Calculated properties

r²SCAN run on Pt2 Sc1 Zn1 (P4/mmm) (remark: doubtful) finished: c-axis resistivity scaling figure of merit (ρ0λ) = 51.61 10⁻¹⁶ Ω m²
r²SCAN run on rock-salt calcia, +4.5% shear strain between [110] and [001] finished: elastic strain energy = 6.896 meV atom⁻¹, tangential stress = 3.523 GPa
r²SCAN run on Cu1 Pt1 Sr2 (P2_1/m) finished: orbital-resolved DOS at EF for Sr 4d (eV⁻¹ per Sr atom) = 0.33, orbital-resolved DOS at EF for Pt 5d (eV⁻¹ per Pt atom) = 0.12, orbital-resolved DOS at EF for Cu 3d (eV⁻¹ per Cu atom) = 0.050
r²SCAN run on FeB-type lanthanum monosilicide finished: RMS atomic displacement (La, a axis, 298 K) = 0.082 Å, u_rms(La) along b at 298 K = 0.081 Å, La c-axis RMS displacement at 298 K = 0.084 Å, RMS atomic displacement (Si, a axis, 298 K) = 0.087 Å, u_rms(Si) along b at 298 K = 0.083 Å, Si c-axis RMS displacement at 298 K = 0.094 Å
r²SCAN run on orthorhombic iron tetraboride finished: iron phonon band centre = 277 cm^-1, boron phonon band centre = 616 cm^-1
r2SCAN+U+rVV10 run on NaTiSnCl6 (C2/c) finished: ⟨q_Bader⟩(Na) = 0.88 e, ⟨q_Bader⟩(Ti) = 1.93 e, ⟨q_Bader⟩(Sn) = 1.41 e, ⟨q_Bader⟩(Cl) = -0.70 e
r2SCAN+rVV10 run on F1 La1 Se2 Sr1 (P4/nmm) finished: avg. Bader vol. (Sr) = 18.2 Å^3, avg. Bader vol. (La) = 22.6 Å^3, avg. Bader vol. (Se) = 38.3 Å^3, avg. Bader vol. (F) = 13.9 Å^3
r²SCAN run on Ag5 Al2 F12 (C2/m) finished: modulus of rigidity (G) = 10.3 GPa, E = 29.2 GPa, Poisson's ratio ν = 0.42, theoretical density = 5.18 g/cm3, K = 55.1 GPa, universal elastic anisotropy index = 8.0
r2SCAN+rVV10 run on Al5 As4 Li1 S2 (Pmc2_1) finished: modulus of rigidity (G) = 34 GPa, E = 86 GPa
r²SCAN run on Ba1 O6 Pb1 Si2 (Cmcm) finished: static relative permittivity = 9.6
r2SCAN+rVV10 run on Ag1 Bi2 Ca1 (P4/nmm) finished: volume per atom = 26.7 Å³ per atom
r²SCAN run on Ag1 La2 O2 (I4/mmm) finished: O-site Vzz = 0.47 ×10²¹ V/m², ηQ(O) = 0.00, magnitude of the O quadrupole coupling constant = 0.291 MHz, highest O NQR frequency = 0.087 MHz
r²SCAN run on Cr1 Ga3 Mg2 S8 (R-3m) finished: magnetization M = 0.00 Bohr magnetons per atom
PET-OMat-S (machine-learned potential) run on I2 S2 Zr1, As-on-S substitution (AsS) (site 2 of 2) in a sheet, 1 in 12 finished: substitution energy = 1.37 eV
r²SCAN run on Al1 C2 Ge1 Ti4 (P-6m2) finished: second-order elastic constant C11 = 319 GPa, second-order elastic constant C12 = 74.9 GPa, second-order elastic constant C13 = 78.1 GPa, second-order elastic constant C33 = 305 GPa, second-order elastic constant C44 = 124 GPa
r2SCAN + SOC run on Ba1 Ca2 O9 Si3 (P-1) finished: r2SCAN Eg w/ SOC = 5.49 eV
r²SCAN run on Fe1 Pt5 (P-62m) finished: bandgap calculated with spin–orbit coupling (SOC) = 0.00 eV
r2SCAN+U run on erbium cobaltate (ErCoO3) (Pnma) finished: Er 5d electron count per atom (filled states) = 1.2, occupied Er 5d band centre relative to the VBM = -3.23 eV, Co 3d electron count per atom (filled states) = 7.2, occupied Co 3d band centre relative to the VBM = -2.18 eV, O 2p electron count per atom (filled states) = 5.0, occupied O 2p band centre relative to the VBM = -2.68 eV
r2SCAN+rVV10 run on Cl1 H2 Lu1 O2 (Pnma) finished: average on-site force constant of Lu = 230 N/m, average on-site force constant of O = 392 N/m, average on-site force constant of H = 274 N/m, average on-site force constant of Cl = 70 N/m
LDA run on zinc-blende indium monoantimonide, +3.6% uniaxial strain along [110], other dimensions held finished: elastic strain energy = 9.948 meV atom⁻¹, uniaxial tensile stress (negative in compression) = 2.649 GPa
PET-OMat-S (machine-learned potential) run on Ca1 O3 Sr2 (P-3m1), +1% biaxial strain in the (0001) plane finished: elastic strain energy = 1.876 meV atom⁻¹, average of the two in-plane principal stresses (tension taken as positive) = 1.812 GPa
LDA run on Ni2 O4 Pb1 (Fd-3m) finished: magnetization M = 0.39 Bohr magnetons per atom
r2SCAN+U run on Ga1 Ni1 O4 Sc1 (Imma), at 600 K finished: size of cubic forces relative to harmonic forces in per cent for classical thermal motion = 24, % of heat-carrying phonon scattering from 4ph processes = 8, 100 × κC/(κP + κC) = 5
r²SCAN run on Ag24 Pd11 Te1 (P1) finished: volume per atom = 16.6 Å³ per atom